Compound; Space group; System; experiment; Method; Remark; Result
tetragonal Ca4Sb2O(001)/cubic ScPtSb(100) junction; -; -; -; r2SCAN+rVV10; -; "W_sep 1.56 J/m2; minimum atom–atom distance between film and substrate 2.92 Å; dipole potential step across the interface -1.54 eV"
Cu2Te; C2/m; -; Cu2Te (hexagonal, P6/mmm): density 7.27 g/cm³; r2SCAN+rVV10; -; "shear modulus 21.5 GPa; Young's modulus E 54.9 GPa; Poisson's ratio (μ) 0.27; mass per unit volume 7.53 g/cm³; bulk modulus 33.5 GPa; A^U 3.1"
CuCo2(AsO4)2; P-1, triclinic; -; -; r2SCAN+U; -; "average Bader volume of Cu 11.4 Å3; average Bader volume of Co 10.4 Å3; average Bader volume of As 7.3 Å3; average Bader volume of O 13.7 Å3"
Zr5GaSn3; P63/mcm, hexagonal; (0001) facet, half a layer of Zr2Ga termination above Zr3Sn3; -; r2SCAN; -; work function 3.49 eV
C10H13BrN2O4; P21, monoclinic; -; -; HSE06; -; "theoretical minimum direct band gap 3.12 eV; theoretical energy gap including spin-orbit interaction 3.04 eV"
BaSe2; C2/c; electrons; -; HSE06 + spin-orbit coupling; -; "Seebeck coefficient at 300 K and a carrier concentration of 1e+18 cm⁻³ -603 μV/K; Seebeck coefficient at 300 K and a carrier concentration of 1e+19 cm⁻³ -413 μV/K; Seebeck coefficient at 300 K and a carrier concentration of 1e+20 cm⁻³ -247 μV/K; Seebeck coefficient at 300 K and a carrier concentration of 1e+21 cm⁻³ -76 μV/K"
CdZnSe2; Pmn21; (100) surface, ending in CdZnSe2 over CdZnSe2, from the bulk band edges; -; HSE06; -; CBM depth below vacuum 4.26 eV
Ta2TiMoP4; Pmm2, orthorhombic; -; -; PBEsol; -; V/N 15.0 Å³ per atom
Rh3PtAl4; Pmmm; at 1.5 GPa; -; BEEF-vdW; -; DOS within ~0.2 eV of E_F 0.287 states/eV per atom
BeO; P42/mnm, tetragonal; -; BeO (P63mc): static permittivity 6.5 (298 K); r2SCAN; -; static dielectric constant ε_0 6.8
CuGaSiTe4; I-4, tetragonal; -; -; WC; -; theoretical energy band gap 1.03 eV
SrCa2CuN; P4/mmm, tetragonal; -; -; PBEsol; -; V/N 23.5 Å³ per atom
Sc2Ru4ZnGa; P4/mmm, tetragonal; -; -; MACE-MPA-0 (machine-learned potential); -; lowest ω_opt(Γ) (< 0 if imaginary) -44.57 cm^-1
Na3Ca3OsO8; R-3m, rhombohedral; -; -; r2SCAN; -; "osmium 5d occupation number per atom 4.9; occupied Os 5d band center relative to the valence band maximum -6.32 eV; oxygen 2p occupation number per atom 5.1; occupied O 2p band center relative to the valence band maximum -2.95 eV"
Y6Pd5Ga; Cmmm; -; -; r2SCAN; -; "yttrium 4d occupation number per atom 2.0; mean energy of the filled yttrium 4d states measured from the Fermi level -2.33 eV; palladium 4d occupation number per atom 9.3; mean energy of the filled palladium 4d states measured from the Fermi level -3.35 eV; gallium 4s occupation number per atom 1.2; mean energy of the filled gallium 4s states measured from the Fermi level -6.38 eV"
TiSi2O6; C2, monoclinic; ε = +3.6% along [010], all other strain components zero; -; rSCAN; -; m_h* (harmonic average over directions) 2.808 m_e
SiS2; P21/c; at 600 K; -; r2SCAN+rVV10; -; "κ-weighted median phonon group velocity for transport along the least conductive direction 1.4 km s⁻¹; median heat-carrier lifetime in the least thermally conductive direction 6.6 ps"
hexagonal BeO(10-10) deposited on orthorhombic SrBi2Ta2O9(110); -; -; -; r2SCAN+rVV10 with HSE06 band edges; -; "VBO (film − the substrate) -0.699 eV; CBO (film − the substrate) 5.16 eV"
SnS2; R-3m, rhombohedral; Sn_i, at the allowed chemical potentials that minimize its formation energy; -; r2SCAN+rVV10 with HSE06 band edges; further charges may be stable; "ΔE_f(q = +4) with the Fermi energy at the VBM -5.91 eV; ΔE_f(q = +3) with the Fermi energy at the VBM -4.17 eV; ΔE_f(q = +2) with the Fermi energy at the VBM -2.71 eV"
Ca2In2Ga; C2/m, monoclinic; -; -; r2SCAN; -; elastic stiffness constant C46 2.1 GPa
Ca2B2O5; P212121, orthorhombic; absolute temperature 300 K; -; r2SCAN; -; "cubic anharmonic force as a percentage of the harmonic force at classical thermal displacements 13; four-phonon percentage of the total scattering rate of heat-carrying phonons 13; percentage of κ_lat carried by phonon coherences 15"
Zn2ZrF8; C2/m, monoclinic; -; -; r2SCAN shifted to the HSE06 gap; -; "RI at 589 nm (close to the ab-plane normal) 1.51; refractive index n_b at 589 nm 1.54; refractive index at 589 nm for light polarized at 3° to a 1.54"
YScSe3; R3c, rhombohedral; -; -; r2SCAN+rVV10 shifted to the HSE06 gap; -; "theoretical absorption onset relative to the band gap 0.18 eV; absorption threshold for vertical transitions at α = 10 μm⁻¹ 2.85 eV; coefficient of direct absorption for 589 nm light 0.00 per μm; ideal PCE at 0.5 μm absorber thickness (direct transitions only) 10.3 %"
Zr3InN; P-1; -; -; r2SCAN; -; "zirconium 4d occupation number per atom 2.9; mean energy of the filled zirconium 4d states measured from the Fermi level -2.01 eV; indium 5s occupation number per atom 1.1; mean energy of the filled indium 5s states measured from the Fermi level -6.05 eV; indium 5p occupation number per atom 2.4; mean energy of the filled indium 5p states measured from the Fermi level -2.52 eV"
SrAuSn3; Cmmm, orthorhombic; -; -; r2SCAN; -; N(E_F) including spin-orbit coupling 0.31 per eV per atom
Sc2GaGe; Amm2, orthorhombic; (111) facet, Ga termination above Sc and, on the other side, Ge termination above Sc; -; r2SCAN; -; "average surface energy 1.21 J/m2; mean direction-averaged surface stress (tensile positive) 1.2 N/m"
H-terminated diamond(111) with a ZrCu5 overlayer; -; -; -; r2SCAN; -; interfacial energy per unit area (γ_int) 0.48 J/m2
PbSnGe2Te4; R3m; temperature: 600, bands: hse06, carriers: holes, doping: 19; -; phonons at Γ and the response to a field (r2SCAN+rVV10); -; "total (electronic + ionic) dielectric constant passed to AMSET 195.9; effective polar-optical-phonon (POP) energy 17 meV"
Ni2InAs; Pbcm; -; -; r2SCAN; -; "magnitude of the As quadrupole coupling constant 40.6 MHz; highest-frequency As NQR line 20.9 MHz"
Cd3Fe9O16; Pm, monoclinic; -; -; r2SCAN+U; -; "highest magnetic moment on any atom 4.00 μB; μ_0M_s 0.00 T; energy of the lowest non-ferromagnetic order relative to the ferromagnetic state -69 meV per magnetic atom"
MnxZn1−xNi (x = 0.233); Pm-3m, cubic; statistically disordered mixed crystal; -; r2SCAN; The cell didn't keep the structure that is given, since it was strained by 9%, so its values are those of a distorted form; "mean absolute spin magnetic moment within Mn atomic spheres 3.66 μB; mean absolute spin magnetic moment within Ni atomic spheres 0.25 μB"
Ta2Pd3; I4/mmm, tetragonal; -; -; r2SCAN; -; N(E_F) including spin-orbit coupling 0.60 per eV per atom